DFT results

Calculations on Ti6MoFe5 (space group Immm, #71) with r2SCAN yield a ΔE_hull of 52 meV/atom, an E_coh of 4.91 eV per atom, a N(E_F) of 0.56 per eV per atom, an unrenormalised electronic heat capacity coefficient of 15.8 mJ/(mol K²) and a volumetric mass density of 6.71 g/cm3.
Calculations on SrPdAu2 (space group R-3m, #166) with r2SCAN yield a ΔE_hull of 33 meV/atom, an E_coh of 3.82 eV per atom, a N(E_F) of 0.30 per eV per atom, an unrenormalised electronic heat capacity coefficient of 2.84 mJ/(mol K²), a volumetric mass density of 11.61 g/cm3 and a formation energy per atom including spin-orbit coupling of -0.642 eV per atom.
With r2SCAN, we obtain for NbCo3B2 (space group P6/mmm) a ΔE_hull of 98 meV/atom, an E_coh of 5.82 eV per atom, a N(E_F) of 0.44 per eV per atom, an unrenormalised electronic heat capacity coefficient of 6.18 mJ/(mol K²) and a volumetric mass density of 8.30 g/cm3.
Calculations on LiEuYS3 (space group C2/m, #12) with r2SCAN yield a ΔE_hull of 4 meV/atom, an E_coh of 5.02 eV per atom, a N(E_F) of 0.25 per eV per atom, an unrenormalised electronic heat capacity coefficient of 3.54 mJ/(mol K²) and a volumetric mass density of 4.36 g/cm3.
With r2SCAN, we obtain for Sr2AgAu (space group P2_1/m, #11) a ΔE_hull of 0.0 meV/atom, an E_coh of 3.03 eV per atom, a N(E_F) of 0.61 per eV per atom, an unrenormalised electronic heat capacity coefficient of 5.80 mJ/(mol K²), a volumetric mass density of 6.55 g/cm3 and a formation energy per atom including spin-orbit coupling of -0.559 eV per atom.
With r2SCAN, we obtain for Ti6CrCo5 (space group Cmmm) a ΔE_hull of 20 meV/atom, an E_coh of 4.92 eV per atom, a N(E_F) of 0.48 per eV per atom, an unrenormalised electronic heat capacity coefficient of 13.4 mJ/(mol K²) and a volumetric mass density of 6.60 g/cm3.
With r2SCAN, we obtain for CaAg8 (space group I4/mmm, #139) a ΔE_hull of 59 meV/atom, an E_coh of 2.83 eV per atom, a N(E_F) of 0.37 per eV per atom, an unrenormalised electronic heat capacity coefficient of 7.83 mJ/(mol K²) and a volumetric mass density of 8.98 g/cm3.
With r2SCAN, we obtain for PuCu2P2 (space group P-3m1, #164) a ΔE_hull of 0.0 meV/atom, an E_coh of 4.32 eV per atom, a N(E_F) of 0.46 per eV per atom, an unrenormalised electronic heat capacity coefficient of 5.35 mJ/(mol K²), a volumetric mass density of 8.48 g/cm3 and a formation energy per atom including spin-orbit coupling of -0.762 eV per atom.
Calculations on Hf6Co5Cu (space group Immm, #71) with r2SCAN yield a ΔE_hull of 22 meV/atom, an E_coh of 5.83 eV per atom, a N(E_F) of 0.40 per eV per atom, an unrenormalised electronic heat capacity coefficient of 11.4 mJ/(mol K²), a volumetric mass density of 12.31 g/cm3 and a formation energy per atom including spin-orbit coupling of -0.360 eV per atom.
Calculations on TiAgAl (space group Imma, #74) with r2SCAN yield a ΔE_hull of 114 meV/atom, an E_coh of 3.90 eV per atom, a N(E_F) of 0.48 per eV per atom, an unrenormalised electronic heat capacity coefficient of 3.36 mJ/(mol K²) and a volumetric mass density of 6.04 g/cm3.
Calculations on Sr2Pd3AsP2 (space group Immm, #71) with r2SCAN yield a ΔE_hull of 2 meV/atom, an E_coh of 4.18 eV per atom, a N(E_F) of 0.30 per eV per atom, an unrenormalised electronic heat capacity coefficient of 5.76 mJ/(mol K²) and a volumetric mass density of 6.63 g/cm3.
Calculations on Sr2PtAu (space group P4/mmm, #123) with r2SCAN yield a ΔE_hull of 70 meV/atom, an E_coh of 3.98 eV per atom, a N(E_F) of 0.46 per eV per atom, an unrenormalised electronic heat capacity coefficient of 4.32 mJ/(mol K²), a volumetric mass density of 9.04 g/cm3 and a formation energy per atom including spin-orbit coupling of -0.760 eV per atom.
Calculations on ordered LaRh2Ge1.5Si0.5 (space group P-4m2, #115) with r2SCAN yield a ΔE_hull of 38 meV/atom, an E_coh of 5.57 eV per atom, a N(E_F) of 0.61 per eV per atom, an unrenormalised electronic heat capacity coefficient of 7.20 mJ/(mol K²) and a volumetric mass density of 8.46 g/cm3.
With r2SCAN, we obtain for Ca3Au9Zn2 (space group Immm, #71) a ΔE_hull of 39 meV/atom, an E_coh of 3.41 eV per atom, a N(E_F) of 0.34 per eV per atom, an unrenormalised electronic heat capacity coefficient of 11.2 mJ/(mol K²), a volumetric mass density of 11.65 g/cm3 and a formation energy per atom including spin-orbit coupling of -0.559 eV per atom.
With r2SCAN, we obtain for NbV2As3 (space group Pmc2_1, #26) a ΔE_hull of 57 meV/atom, an E_coh of 4.71 eV per atom, a N(E_F) of 0.18 per eV per atom, an unrenormalised electronic heat capacity coefficient of 2.52 mJ/(mol K²) and a volumetric mass density of 7.07 g/cm3.
Calculations on Zr6VZn5 (space group Cmmm, #65) with r2SCAN yield a ΔE_hull of 9 meV/atom, an E_coh of 4.11 eV per atom, a N(E_F) of 0.56 per eV per atom, an unrenormalised electronic heat capacity coefficient of 15.8 mJ/(mol K²) and a volumetric mass density of 6.90 g/cm3.